DFT results

When InMo3S3 (space group P63/m) is calculated with DFT-r2SCAN, the energy above hull is 27 meV/atom, the cohesive energy is 4.63 eV/atom, the states at Fermi level is 0.009 per eV per atom, the unenhanced Sommerfeld coefficient is 0.14 mJ/(mol K²) and the density is 5.69 g/cm³.
We ran DFT-r2SCAN on V2NiRh5 (space group I4/mmm) and found that its energy above hull is 26 meV/atom, its cohesive energy is 5.51 eV/atom, its states at Fermi level is 0.59 per eV per atom, its unenhanced Sommerfeld coefficient is 11.12 mJ/(mol K²) and its density is 10.7 g/cm³.
When tetragonal InAgZr2 (space group P4/mmm) is calculated with DFT-r2SCAN, the energy above hull is 54 meV/atom, the cohesive energy is 4.39 eV/atom, the states at Fermi level is 0.78 per eV per atom, the unenhanced Sommerfeld coefficient is 7.40 mJ/(mol K²) and the density is 8.08 g/cm³.
We ran DFT-r2SCAN on hexagonal AgMgLa (space group P-6m2) and found that its energy above hull is 78 meV/atom, its cohesive energy is 3.03 eV/atom, its states at Fermi level is 0.60 per eV per atom, its unenhanced Sommerfeld coefficient is 4.26 mJ/(mol K²) and its density is 5.80 g/cm³.
We ran DFT-r2SCAN on orthorhombic CrVB3 (space group Cmcm) and found that its energy above hull is 0.0 meV/atom, its cohesive energy is 5.99 eV/atom, its states at Fermi level is 0.40 per eV per atom, its unenhanced Sommerfeld coefficient is 4.65 mJ/(mol K²) and its density is 5.60 g/cm³.
When orthorhombic Ir5RhY6 (space group Cmmm) is calculated with DFT-r2SCAN, the energy above hull is 1 meV/atom, the cohesive energy is 6.35 eV/atom, the states at Fermi level is 0.28 per eV per atom, the unenhanced Sommerfeld coefficient is 7.9 mJ/(mol K²), the density is 11.08 g/cm³ and the formation energy with spin-orbit coupling is -0.848 eV/atom.
We ran DFT-r2SCAN on tetragonal RuMoVNb (space group P4mm) and found that its energy above hull is 51 meV/atom, its cohesive energy is 6.00 eV/atom, its states at Fermi level is 0.40 per eV per atom, its unenhanced Sommerfeld coefficient is 3.76 mJ/(mol K²) and its density is 9.40 g/cm³.
When BaMgRuIn2 (space group P4/mmm) is calculated with DFT-r2SCAN, the energy above hull is 103 meV/atom, the cohesive energy is 3.30 eV/atom, the states at Fermi level is 0.41 per eV per atom, the unenhanced Sommerfeld coefficient is 4.90 mJ/(mol K²) and the density is 5.94 g/cm³.
When La2RuAg (space group Amm2) is calculated with DFT-r2SCAN, the energy above hull is 31 meV/atom, the cohesive energy is 4.52 eV/atom, the states at Fermi level is 0.49 per eV per atom, the unenhanced Sommerfeld coefficient is 4.64 mJ/(mol K²) and the density is 7.68 g/cm³.
We ran DFT-r2SCAN on Ru4Rh4Pt (space group I4/mmm) and found that its energy above hull is 9 meV/atom, its cohesive energy is 5.86 eV/atom, its states at Fermi level is 0.93 per eV per atom, its unenhanced Sommerfeld coefficient is 19.71 mJ/(mol K²), its density is 13.52 g/cm³ and its formation energy with spin-orbit coupling is -0.013 eV/atom.
We ran r2SCAN+rVV10 on Y8InSb3Te4 (space group R-3m) and found that its energy above hull is 12 meV/atom, its cohesive energy is 4.91 eV/atom, its states at Fermi level is 0.30 per eV per atom, its unenhanced Sommerfeld coefficient is 11.2 mJ/(mol K²), its density is 5.99 g/cm³ and its formation energy with spin-orbit coupling is -1.417 eV/atom.
When Mg4PdPt2 (space group R-3m) is calculated with DFT-r2SCAN, the energy above hull is 20 meV/atom, the cohesive energy is 3.96 eV/atom, the states at Fermi level is 0.30 per eV per atom, the unenhanced Sommerfeld coefficient is 4.90 mJ/(mol K²), the density is 8.07 g/cm³ and the formation energy with spin-orbit coupling is -0.741 eV/atom.
When monoclinic Ni2Ca5 (space group C2/c) is calculated with DFT-r2SCAN, the energy above hull is 59 meV/atom, the cohesive energy is 2.83 eV/atom, the states at Fermi level is 0.59 per eV per atom, the unenhanced Sommerfeld coefficient is 9.80 mJ/(mol K²) and the density is 2.63 g/cm³.
We ran r2SCAN+rVV10 on monoclinic SbP (space group C2/m) and found that its energy above hull is 73 meV/atom, its cohesive energy is 3.10 eV/atom, its states at Fermi level is 0.16 per eV per atom, its unenhanced Sommerfeld coefficient is 0.76 mJ/(mol K²), its density is 4.93 g/cm³ and its formation energy with spin-orbit coupling is 0.075 eV/atom.
We ran DFT-r2SCAN on Cr3Ru (space group P4/mmm) and found that its energy above hull is 122 meV/atom, its cohesive energy is 4.07 eV/atom, its states at Fermi level is 0.89 per eV per atom, its unenhanced Sommerfeld coefficient is 8.36 mJ/(mol K²) and its density is 8.23 g/cm³.
We ran DFT-r2SCAN on Ag2MnAlS4 (space group I-4) and found that its energy above hull is 47 meV/atom, its cohesive energy is 3.77 eV/atom, its states at Fermi level is 0.44 per eV per atom, its unenhanced Sommerfeld coefficient is 8.40 mJ/(mol K²) and its density is 4.11 g/cm³.
When orthorhombic AuBa4S3 (space group Pmmm) is calculated with r2SCAN+rVV10, the energy above hull is 90 meV/atom, the cohesive energy is 4.68 eV/atom, the states at Fermi level is 0.51 per eV per atom, the unenhanced Sommerfeld coefficient is 9.60 mJ/(mol K²), the density is 5.23 g/cm³ and the formation energy with spin-orbit coupling is -1.937 eV/atom.
When orthorhombic Mo6W3NbTa2 (space group Immm) is calculated with DFT-r2SCAN, the energy above hull is 3 meV/atom, the cohesive energy is 6.80 eV/atom, the states at Fermi level is 0.47 per eV per atom, the unenhanced Sommerfeld coefficient is 13.3 mJ/(mol K²), the density is 13.53 g/cm³ and the formation energy with spin-orbit coupling is -0.127 eV/atom.
We ran DFT-r2SCAN on NdSeS (space group P21/c) and found that its energy above hull is 0.0 meV/atom, its states at Fermi level is 0.06 per eV per atom, its unenhanced Sommerfeld coefficient is 0.45 mJ/(mol K²) and its density is 6.02 g/cm³.
When Ba3Zn2Sb2As2 (space group C2/m) is calculated with r2SCAN+rVV10, the energy above hull is 44 meV/atom, the cohesive energy is 3.39 eV/atom, the states at Fermi level is 0.09 per eV per atom, the unenhanced Sommerfeld coefficient is 1.80 mJ/(mol K²), the density is 5.67 g/cm³ and the formation energy with spin-orbit coupling is -0.974 eV/atom.
We ran DFT-r2SCAN on tetragonal Ru5TaZr2Si2 (space group P4/mbm) and found that its energy above hull is 0.0 meV/atom, its cohesive energy is 6.77 eV/atom, its states at Fermi level is 0.42 per eV per atom, its unenhanced Sommerfeld coefficient is 9.9 mJ/(mol K²), its density is 9.96 g/cm³ and its formation energy with spin-orbit coupling is -0.756 eV/atom.
We ran DFT-r2SCAN on cubic Ca4K3F12 (space group Im-3) and found that its energy above hull is 84 meV/atom, its cohesive energy is 4.66 eV/atom, its states at Fermi level is 0.87 per eV per atom, its unenhanced Sommerfeld coefficient is 39.1 mJ/(mol K²) and its density is 2.47 g/cm³.
When cubic RhNiNb6 (space group Pm-3) is calculated with DFT-r2SCAN, the energy above hull is 33 meV/atom, the cohesive energy is 6.28 eV/atom, the states at Fermi level is 0.76 per eV per atom, the unenhanced Sommerfeld coefficient is 14.32 mJ/(mol K²) and the density is 8.95 g/cm³.
When monoclinic AgFeLa4 (space group C2/c) is calculated with DFT-r2SCAN, the energy above hull is 84 meV/atom, the cohesive energy is 3.88 eV/atom, the states at Fermi level is 0.87 per eV per atom, the unenhanced Sommerfeld coefficient is 12.36 mJ/(mol K²) and the density is 6.58 g/cm³.